First-principles data

V-Ga compound V$_{5}$Ga$_{4}$ (I4/mmm) by r2SCAN → computed band gap 0.0 eV
cadmium mercury zinc sulfide (Cd$_{2}$HgZnS$_{4}$) (Pmm2) by HSE06 → lowest optical phonon at the zone centre (negative if imaginary) 34.94 cm⁻¹
amorphous Si$_{0.52}$Ta$_{0.37}$La$_{0.11}$O$_{1.39}$N$_{0.49}$ by a learned potential → density 5.061 g/cm³, number density 69.765 atoms/nm³, mean coordination of the cations 4.819
C15 RbBi$_{2}$ by revPBE+D3 → formation energy -0.3 eV per atom
Pt-Li compound Pt$_{8}$Li (I4/mmm) by r2SCAN → density 19.52 g/cm³, mean distance to the nearest neighbour 2.699 Å, lattice constant a 8.274 Å, lattice constant c 3.897 Å, mean distance from the Li site to its 12 nearest neighbours 2.717 Å
strontium aluminum silicide (SrAlSi$_{2}$) (P-3m1) by r2SCAN → resistivity times mean free path along worst axis 94.8 ×10⁻¹⁶ Ω m²
Ta12Ir3Rh (Fm-3) by PBEsol → formation energy -0.4 eV per atom
KSrHfWO$_{6}$ (F-43m) by r2SCAN+rVV10 → shear modulus 111 GPa, Young's modulus 281 GPa